Computed values

crystal	space group	case	method	remark	result
SiSn	F-43m, cubic	under biaxial strain of -0.75% in the (111) plane	PET-OMat-S (machine-learned potential)	-	strain energy 1.192 meV/atom; avg. in-plane stress (+ = tension) -0.943 GPa
SrIn2O4	Pnma	interstitial O, in the growth that favours it most	r2SCAN with HSE06 band edges	further charges may be stable	formation energy with the Fermi level at midgap 2.71 eV
WMo2Te6	P3m1	-	r2SCAN and r2SCAN+rVV10	-	ordinary refractive index 4.214; refractive index for polarisation parallel to the c-axis 2.630
CuGaSeS (001) surface	Pmm2, orthorhombic	-	r²SCAN	may be polar	surface energy σ 1.1 J m⁻²
GeVF5	C2/c, monoclinic	-	r2SCAN+U	-	V/N 14 Å3/atom
IrN2	P21/c	-	GLLB-SC	-	theoretical band gap 0.7 eV
titanium diantimonide in contact with indium arsenide (100)	-	-	r2SCAN with HSE06 band edges	this method failed its lab check	electron barrier height -0.41 eV; hole barrier height 0.66 eV
Ti-terminated 211 MAX-type titanium tin carbide (0001) with a potassium(110) overlayer	-	-	r2SCAN+rVV10	-	work of separation W_sep 1.13 J m⁻²; interfacial work of adhesion (bounded above by 2γ of the metal) 0.265 J m⁻²; wetting angle 0 deg; interface distance d_int 3.33 Å
ZnAlAsSe	R3m	-	r²SCAN	-	modulus of rigidity (G) 38 GPa; modulus of elasticity 95 GPa
intermetallic Zr6NiBi2	P-62m, hexagonal	-	r²SCAN	-	6p-projected electron count per Bi site in the occupied bands 3.6; occupied Bi 6p band center relative to the Fermi level -3.51 eV
intermetallic MgIn6Bi	C2/m, monoclinic	-	r²SCAN	-	compression modulus 37 GPa
melt-quenched amorphous Se-Ge-Sb (35 at.% Ge and 21 at.% Sb, balance Se)	-	-	r2SCAN+rVV10	a learned potential made the glass	harmonic heat capacity at 100 K 0.210 J g⁻¹ K⁻¹; harmonic heat capacity at 150 K 0.247 J g⁻¹ K⁻¹; harmonic heat capacity at 200 K 0.264 J g⁻¹ K⁻¹; harmonic heat capacity at 250 K 0.273 J g⁻¹ K⁻¹; harmonic heat capacity at 300 K 0.278 J g⁻¹ K⁻¹; harmonic heat capacity at 400 K 0.283 J g⁻¹ K⁻¹
lanthanum copper aluminum silicide La2CuAl6Si4	R-3m, rhombohedral	-	r²SCAN	-	average Bader volume per La atom 23.2 Å³; average Bader volume per Cu atom 29.2 Å³; average Bader volume per Al atom 9.0 Å³; average Bader volume per Si atom 33.5 Å³
cerium palladium arsenide CePd2As2	I4/mmm, tetragonal	(001) surface, terminated by half a plane of Pd, with As beneath	r²SCAN	-	surface energy σ 0.9 J m⁻²
indium titanium nitride In2Ti5N3	R-3m, rhombohedral	-	r²SCAN	-	modulus of rigidity (G) 108 GPa; modulus of elasticity 266 GPa
Ca3SeC3	P-6m2, hexagonal	-	GGA-PBEsol	-	electron band mass 1.17 m₀